DFT results

monoclinic MgHo$_{4}$S$_{7}$ in Cm, element: S, site: S7
functional: the Bethe-Salpeter equation for an X-ray absorption spectrum (on r2SCAN's bands)
remark: at one of S's 7 sites
X-ray absorption cross section at the first maximum of the sulfur K edge from the Bethe–Salpeter equation: 0.20 Mb